{"formula": "(0001)-oriented PuNi3-type YIr₃ surface", "xc": "r²SCAN", "r²SCAN adsorption energy E_ads of molecularly adsorbed N₂ [eV]": -1.80}
{"formula": "(100)-oriented rock-salt lanthanum monosulphide surface", "sg": "Fm3̄m", "xc": "r²SCAN", "r²SCAN adsorption energy E_ads of molecularly adsorbed N₂ [eV]": -0.29}